Computed values

DFT (r2SCAN) gives BaPdGe in P2_13 a bandwidth of hyperbolic dispersion of 0.00 eV, a chroma in the L*a*b* color space of 4, a L* value of 76, a CIE a* of -4, a b* component in CIE L*a*b* color space of 2 and a minimum principal-axis plasma energy ħω_p,min of 2.14 eV.